First-principles data

Ni1 Ti2 Zn1 (P4mm, no. 99)
functional: r²SCAN
principal EFG component V<sub>zz</sub> at the Ni site: -2.44 ×10²¹ V/m²
η of the EFG at Ni: 0.00
magnitude of the Ni quadrupole coupling constant: 9.57 MHz
maximum nickel nuclear quadrupole resonance (NQR) frequency: 4.78 MHz
principal EFG component V<sub>zz</sub> at the Zn site: -1.66 ×10²¹ V/m²
η of the EFG at Zn: 0.00